Calculated properties

DFT (LDA) predicts that LaAlPb2 (space group P-3m1) (remark: doubtful: this method may have relaxed the cell to another structure than the given one) has a cell volume (Z = 2) of 224.8 Å³.
DFT (r2SCAN) gives V3Te2Se2 (space group C2/m) a conventional cell volume of 309.7 Å³ and a number of formula units Z of 2.
DFT (r2SCAN) predicts that CaTiS3 (space group Pm-3m) has a unit cell volume of 105.8 Å³ and a number of atoms in the cell of 5.
MACE-MPA-0 (machine-learned potential) predicts that Pd2GeSi (space group Pmn21) has a volume of the unit cell of 124.2 Å³ and a number of formula units Z of 2.
hybrid DFT (HSE06) predicts that Ti3NbN (space group Pm-3m) has a volume of the conventional unit cell (5 atoms) of 71.60 Å³.
MACE-MPA-0 (machine-learned potential) predicts that Li2AgAsSeS3 (space group Cm) has a cell volume of 360.1 Å³ and a number of formula units Z of 2.
BEEF-vdW gives WNb3C4 (space group P-6m2) a conventional cell volume of 90.86 Å³ and a number of formula units Z of 1.
MACE-MPA-0 (machine-learned potential) predicts that CdSc2CSn (space group P4/mmm) has a cell volume (5 atoms) of 92.42 Å³.
HSEsol gives La2Pd2ZnSn (space group Pmc21) a unit cell volume of 268.1 Å³, a number of formula units Z of 2 and a volume per atom of 22.34 Å³.
vdW-DF3-opt2 predicts that pyrite-type osmium diselenide has a unit cell volume (12 atoms) of 214.7 Å³.
DFT (r2SCAN) predicts that AgTe3 (space group P21/c) has a unit-cell volume (16 atoms) of 556.0 Å³.
SOGGA gives stannite Cu2CdGeSe4 (space group I-42m) a unit-cell volume (Z = 2) of 358.5 Å³.
Stillinger-Weber (force field) predicts that Hg3ZnS2Te2 (space group Amm2) has a unit cell volume of 442.4 Å³ and a number of formula units Z of 2.
DFT (r2SCAN) gives Ga2(BO3)F3 (space group P321) a unit cell volume of 85.23 Å³ and a number of atoms in the cell of 9.
MACE-MPA-0 (machine-learned potential) gives NaCuCl2 (space group P3m1) a volume of the conventional unit cell of 99.21 Å³, a number of formula units Z of 1 and a volume per atom of 24.80 Å³.
TM gives PtRhCu2 (space group Fm-3m) a cell volume of 206.9 Å³, a number of atoms in the cell of 16 and a volume per atom of 12.93 Å³.
rVV10 gives ZrSnS3Te (space group P3m1) a unit cell volume (Z = 1) of 153.6 Å³.
DFT (r2SCAN) predicts that K5TcO4F2 (space group Amm2) has a unit cell volume of 469.0 Å³ and a number of formula units Z of 2.
hybrid DFT (HSE06) gives RbSr2BiO5 (space group Immm) a conventional cell volume of 309.8 Å³, a number of formula units Z of 2 and a volume per atom of 17.21 Å³.
r2SCAN+D4 gives Li14Pt5B10C10 (space group R-3m) a cell volume (hexagonal axes) of 1062 Å³ and a number of formula units Z of 3.
BLYP predicts that Mg4HfGeO8 (space group F-43m) has a unit cell volume of 637.8 Å³, a number of atoms in the cell of 56 and a volume per atom of 11.39 Å³.
DFT (r2SCAN) predicts that MgZn2Ga2 (space group I4/mmm) has a unit cell volume of 174.5 Å³ and a number of atoms in the cell of 10.
r2SCAN+rVV10 gives LiH2AsO4 (lithium dihydrogen arsenate) (space group Ama2) a volume of the conventional unit cell (Z = 4) of 309.1 Å³ and a volume per atom of 9.660 Å³.
HSEsol predicts that KLaTe2 (space group R-3m) has a cell volume V (hexagonal axes, 12 atoms) of 455.4 Å³.